Formula, Symmetry, Method, Result
Ca3Hf2Te7, I4/mmm, DFT-r2SCAN, unit cell volume 818.1 Å³; number of atoms in the cell 24
NaBeAs, "P6_3/mmc, hexagonal", DFT (LDA), volume of the unit cell 106.6 Å³; number of formula units Z 2
CaW2O6, R32, DFT-r2SCAN, unit cell volume (hexagonal axes) 341.3 Å³; number of formula units Z 3
SrIn4, "I4/mmm, tetragonal", DFT-r2SCAN, unit cell volume (Z = 2) 291.8 Å³; volume per atom 29.18 Å³